DFT results

[vdW-DF2] Fe3Co4PtPd4 (Pmm2) (remark: another spin order may be lower): M_tot per f.u. = 17.18 μB
[r2SCAN+rVV10] C38H16Cl8O4S4 (P-1, #2): M_tot per f.u. = 0.01 μB
[r2SCAN] BP4O7N3 (Cc, #9): M_tot per f.u. = 0.00 μB
[HSE06+D3] BaCdZnAs2 (Pnma, #62): M_tot per f.u. = 0.00 μB
[r2SCAN] LaIr2Si2 (P4/nmm, #129): M_tot per f.u. = 0.00 μB
[PBEsol] La2Rh6B (Fm-3m, #225): M_tot per f.u. = 0.00 μB
[r2SCAN+U] magnesium ferrite (MgFe2O4) (R3m, #160): M_tot per f.u. = 5.00 μB
[PBEsol+U+SOC] CaPuO4 (R-3m): M_tot per f.u. = 1.61 μB